Simulation summary

Crystal; Symmetry; Theory; Calculated band gap [eV]
Ba3Yb2MoO9; P-3m1, #164; HSE06; 3.1
Ni3(AsO4)2; P-1, #2; HSE06; 4.1